Simulation summary

1. trigonal Zn2MnTe3 in P3m1, no. 156: HSE06 theoretical lowest direct bandgap 2.34 eV, theoretical band gap with SOC 2.21 eV
2. orthorhombic Mg2Cd2ZnSe5 in Imm2, no. 44: WC (remark: doubtful: it includes the strain energy of another functional's geometry) ΔHf -0.8 eV/atom
3. cubic Rb2UPuSe6 in Fm-3m, no. 225: r2SCAN+rVV10 U spin moment magnitude (with SOC) 0.28 μB, Pu spin moment magnitude (with SOC) 3.96 μB, total spin magnetization with SOC 3.82 μB per formula unit
4. P-4m2 CdZnTe2(100) [zincblende (110)] on P4mm BaTiO3(110), fit 2: r2SCAN+rVV10 work of interfacial separation 0.659 J m⁻², shortest distance across the interface 1.92 angstrom, interface dipole 0.822 eV
5. tetragonal Y4CON2 (100) in I4/mmm, no. 139, top layer Y4CON2, then Y4CON2: r2SCAN specific surface energy 1.1 J m⁻²
6. orthorhombic AlMoO4 in Cmmm, no. 65: r2SCAN+U and HSE06 ion-clamped dielectric constant 5.22, ionic dielectric constant ε_ion 33.1, index of refraction 2.28, birefringence 0.552, sub-gap reflectivity R 0.153, electronic part of the polarisability (αel) 8.37 Å³ per formula unit
7. tetragonal MgCdPb2As4 in I-4, no. 82: r2SCAN lowest optical-branch frequency at the BZ center (negative for an imaginary mode) 43.39 cm^-1
8. MgS0.4375Se0.5Te0.0625/CdS interface, pseudomorphic on InP(001): HSE06 + spin-orbit coupling conduction band step from MgS0.4375Se0.5Te0.0625 to CdS -1.247 eV, valence band step from CdS to MgS0.4375Se0.5Te0.0625 0.020 eV, theoretical Eg(MgS0.4375Se0.5Te0.0625) 3.319 eV, theoretical Eg(CdS) 2.092 eV